DFT results

Hg3Zn4S3Te4 (R3m) by PET-OMat-S (machine-learned potential) → volume of the unit cell (hexagonal axes) 1189 Å³, number of atoms in the cell 42
K2AlF5 (P4/mmm) by r2SCANh → volume of the unit cell (Z = 1) 127.8 Å³, volume per atom 15.98 Å³
URu2Si2 (I4/mmm) by BEEF-vdW → volume of the unit cell (Z = 2) 167.1 Å³
CoNiCu5 (C2/c) by DFT (PBEsol) → volume of the unit cell 309.0 Å³, number of atoms in the cell 28